Computed values

At the r²SCAN level, vanadium pentoxide (Fdd2) shows a cell volume of 1014 Å³ and a number of atoms in the cell of 56. At the PBE level, Ba2FeNbO6 (P4/mmm) shows a unit cell volume of 139.7 Å³, a number of atoms in the cell of 10 and a volume per atom of 13.97 Å³. According to r²SCAN, GaPSSe3 (P1) has a volume of the conventional unit cell of 154.5 Å³, a number of atoms in the cell of 6 and a volume per atom of 25.75 Å³. At the rVV10 level, AuAsS (Cm) shows a unit-cell volume of 263.5 Å³ and a number of formula units Z of 4. At the HSEsol level, Cu2Sb-type manganese aluminum germanide (remark: doubtful) shows a cell volume V of 95.17 Å³ and a number of atoms in the cell of 6. According to r2SCAN+rVV10, Ac5InAs4 (Cmcm) has a unit-cell volume of 1349 Å³, a number of formula units Z of 4 and a volume per atom of 33.73 Å³. At the PET-OMat-S+D3(BJ) (machine-learned potential) level, 3C-SiC (F-43m) shows a unit cell volume of 82.04 Å³, a number of atoms in the cell of 8 and a volume per atom of 10.26 Å³. According to PET-OMat-S (machine-learned potential), TiRuCoNi (F-43m) has a volume of the unit cell (16 atoms) of 206.2 Å³. At the PBEsol level, TiRhSn (P63/mmc) shows a volume of the unit cell of 98.49 Å³, a number of atoms in the cell of 6 and a volume per atom of 16.41 Å³. At the PET-OMat-S (machine-learned potential) level, KCuPS4 (I-4) shows a unit cell volume (Z = 2) of 363.0 Å³. At the HSE06 level, Sc3Ir2Zn (P4/mmm) shows a unit cell volume (6 atoms) of 103.3 Å³ and a volume per atom of 17.22 Å³. At the BLYP level, silver hexafluoroantimonate (R-3) shows a conventional cell volume (hexagonal axes, Z = 3) of 441.3 Å³ and a volume per atom of 18.39 Å³. According to MACE-MPA-0 (machine-learned potential), barium metatantalate (C2/m) has a cell volume of 290.6 Å³, a number of formula units Z of 2 and a volume per atom of 16.14 Å³. According to PBEsol, YInSe3 (P21/m) has a cell volume V (Z = 2) of 294.3 Å³ and a volume per atom of 29.43 Å³. According to r²SCAN, α-calcium has a cell volume of 172.5 Å³ and a number of atoms in the cell of 4. At the r²SCAN level, β-mercuric chromate shows a unit cell volume of 360.2 Å³ and a number of atoms in the cell of 24. According to r²SCAN, BaY3Al8 (P3m1) has a unit cell volume (Z = 1) of 257.0 Å³. According to PBE, cubic cobalt diselenide has a volume of the unit cell of 200.3 Å³, a number of atoms in the cell of 12 and a volume per atom of 16.69 Å³. At the PBE level, ZnSiSb2 (P3m1) shows a unit cell volume (Z = 1) of 114.5 Å³. According to rev-vdW-DF2, CuSe (Cmcm) has a cell volume V (Z = 12) of 477.4 Å³. According to PET-OMat-S (machine-learned potential), TaWMo2C4 (Pmm2) has a cell volume V of 85.73 Å³ and a number of atoms in the cell of 8. According to TPSSh, Au2ZnSiTe4 (I-4) has a volume of the unit cell (16 atoms) of 468.3 Å³. According to MACE-MPA-0 (machine-learned potential), niobium diphosphide (P-1) has a unit cell volume (6 atoms) of 95.17 Å³ and a volume per atom of 15.86 Å³. According to r2SCAN+rVV10, TaNbTe (P4/nmm) has a cell volume V (6 atoms) of 129.5 Å³. According to rev-vdW-DF2, WVSeTe3 (P3m1) has a unit cell volume (6 atoms) of 144.1 Å³. At the HSE06 level, Ti3Te4 (R-3) (remark: doubtful: the cell isn't fully relaxed) shows a volume of the unit cell (hexagonal axes) of 1185 Å³ and a number of atoms in the cell of 42. According to PBEsol, Sn5Ge3O8 (I4mm) has a unit cell volume (32 atoms) of 507.2 Å³. At the PBEsol level, Rb2AuI (Cmcm) shows a conventional cell volume of 669.0 Å³ and a number of formula units Z of 4. According to PBEsol, Al3Ga5Si4O20 (P1) (remark: doubtful: the cell isn't fully relaxed) has a cell volume V (32 atoms) of 363.9 Å³ and a volume per atom of 11.37 Å³. According to r²SCAN, CeNiCu (Pnma) has a unit cell volume of 204.7 Å³ and a number of formula units Z of 4. At the CHGNet 0.3.0 (machine-learned potential) level, NiSb2 (Pnnm) shows a cell volume (Z = 2) of 129.8 Å³ and a volume per atom of 21.63 Å³. According to PET-OMat-S (machine-learned potential), CsMnFeO6 (P-31c) (remark: not the ground state) has a unit cell volume (18 atoms) of 293.4 Å³.